With r2SCAN, we obtain for ZrTa2GaC2 (P63/mmc) a theoretical density of 10.94 g/cm3, an energy relative to competing phases of 12 meV atom⁻¹, a cohesive energy E_c of 7.36 eV/atom and a DOS at the Fermi level of 0.25 per eV per atom.